Calculated properties

Crystal; Symmetry; Method; Formation energy [eV per atom]
AgPdI3O9; P-1, #2; vdW-DF3-opt2; -0.40
LaCsGeS4; P2_1/m, #11; r2SCAN+rVV10; -1.56